DFT results

Q: What does vdW-DF3-opt2 give for mullite-type BiMn2O5?
A: The spin magnetic moment μ_S on the manganese atom is 2.94 Bohr magnetons.

Measurements on MnSe2 (Pa-3) find an ordered moment of 5 μB (cubic, for Mn, 4.2 K).
Q: What does DFT-HSE06 give for pyrite-type MnSe2 (Pa-3)?
A: The spin magnetic moment μ_S on the manganese atom is 4.49 Bohr magnetons.